Simulation summary

With PBEsol, we obtain for Fe2Pd5 in Immm, No. 71 a conventional cell volume (14 atoms) of 194.2 Å³.

Calculations on VNbO4 in C2/m, No. 12 with r2SCAN yield a conventional cell volume of 305.4 Å³ and a number of formula units Z of 4.

With PBEsol, we obtain for MgIn2Hf3Ir6 in Immm, No. 71 a conventional cell volume of 393.0 Å³ and a number of atoms in the cell of 24.

Calculations on KAu2 in Fd-3m, No. 227 with r2SCAN yield a conventional cell volume of 538.6 Å³, a number of formula units Z of 8 and a volume per atom of 22.44 Å³.

Calculations on YScGa2 in Amm2, No. 38 with r2SCAN+SOC yield a conventional cell volume of 175.8 Å³ and a number of formula units Z of 2.

With r2SCAN, we obtain for Ni5Ag3 in Cmmm, No. 65 a conventional cell volume of 208.0 Å³ and a number of formula units Z of 2.

With PBEsol, we obtain for PbZnSSe in Pmm2, No. 25 a conventional cell volume of 99.73 Å³ and a number of formula units Z of 1.

With PET-MAD-S 1.6 (machine-learned potential), we obtain for BaSr2RhO5 in Immm, No. 71 a conventional cell volume of 271.3 Å³ and a number of formula units Z of 2.

Calculations on CaCu2S2 in P-3m1 with HSE06 yield a conventional cell volume (Z = 1) of 87.35 Å³.

Calculations on KAgSbCl6 in C2, No. 5 with PET-MAD-S 1.6 (machine-learned potential) yield a conventional cell volume of 547.4 Å³ and a number of formula units Z of 2.

With PET-OMat-S (machine-learned potential), we obtain for PtHgSn in F-43m a conventional cell volume of 279.1 Å³, a number of formula units Z of 4 and a volume per atom of 23.26 Å³.

Calculations on ordered Cd0.5Zn0.5Te in R3m, No. 160 with r2SCAN yield a conventional cell volume (hexagonal axes) of 378.8 Å³, a number of atoms in the cell of 12 and a volume per atom of 31.57 Å³.

With r2SCAN, we obtain for La5RuSn2 in Pbam, No. 55 a conventional cell volume of 510.7 Å³ and a number of atoms in the cell of 16.

Calculations on LaPdCuZn in R3m, No. 160 with r2SCAN yield a conventional cell volume (hexagonal axes) of 240.5 Å³ and a number of atoms in the cell of 12.

With r2SCAN, we obtain for Ca2PdGa in P2_1/m, No. 11 a conventional cell volume of 202.6 Å³ and a number of formula units Z of 2.

With r2SCAN, we obtain for Na2In2Bi2Sb5As in Pmn21 a conventional cell volume of 786.2 Å³ and a number of formula units Z of 2.

Calculations on Ti2MoAu in Ama2, No. 40 with PBEsol yield a conventional cell volume of 252.6 Å³ and a number of formula units Z of 4.

Calculations on niobium(V) oxide in I4/mmm, No. 139 with PET-OMAD-S (machine-learned potential) yield a conventional cell volume (Z = 2) of 263.5 Å³ and a volume per atom of 18.82 Å³.

With r2SCAN, we obtain for Mg4Pd5Au in P4/mmm, No. 123 a conventional cell volume (10 atoms) of 158.0 Å³.

With LDA, we obtain for Na3Li3Cl4Br2 in C2/m, No. 12 a conventional cell volume of 465.9 Å³ and a number of atoms in the cell of 24.

Calculations on In2Ga4NSb5 in P3m1, No. 156 with LDA yield a conventional cell volume of 322.7 Å³ and a number of formula units Z of 1.

Calculations on CaPd3O6 in Cmmm with r2SCAN yield a conventional cell volume of 232.6 Å³ and a number of atoms in the cell of 20.

Calculations on cubic perovskite KBiO3 in Pm-3m with MACE-MPA-0 (machine-learned potential) yield a conventional cell volume of 79.93 Å³ and a number of atoms in the cell of 5.

Calculations on Sr2PmAlO5 in P4mm, No. 99 with r2SCAN yield a conventional cell volume (Z = 1) of 121.0 Å³ and a volume per atom of 13.45 Å³.